Computed values

When Br_S in rubidium sulfide (Rb2S2) (space group P-62m, no. 189) (site 4h at 1/3 2/3 0.18) is calculated with r²SCAN+rVV10 with HSE06 band edges, the zero phonon line (electron capture at charge 0) is 1.51 eV, the relaxation energy (electron capture at charge 0) is 0.82 eV, the mean phonon energy (electron capture at charge 0) is 21 meV, the lower bound on the Huang Rhys factor (electron capture at charge 0) is 38.2, the classical barrier to nonradiative capture (electron capture at charge 0) is 0.15 eV and the emission peak if radiative (electron capture at charge 0) is 0.70 eV.
We ran r²SCAN with HSE06 band edges on O_i in HfOS (space group P213, no. 198) and found that its zero phonon line (hole capture at charge -2) is 2.57 eV, its relaxation energy (hole capture at charge -2) is 1.37 eV and its emission width at 300 K (hole capture at charge -2) is 0.66 eV.